First-principles data

Calculations on Sc2Co21B6 (Fm-3m) (elements: metals) with r2SCAN yield an energy of the cheapest swap of two unlike atoms of 0.14 eV.
Calculations on LaMg5Pd2 (Immm) with r2SCAN yield an energy of the cheapest swap of two unlike atoms of 1.25 eV.
Calculations on In$_{4}$B$_{9}$N$_{13}$ (P-6m2) with r2SCAN yield an energy of the cheapest swap of two unlike atoms of 4.63 eV.
With r2SCAN, we obtain for BaSrAuN (Cmcm) an energy of the cheapest swap of two unlike atoms of 0.40 eV.
Calculations on OsAs$_{2}$Se (P2$_{1}$/c) (elements: metals) with r2SCAN yield an energy of the cheapest swap of two unlike atoms of 5.27 eV.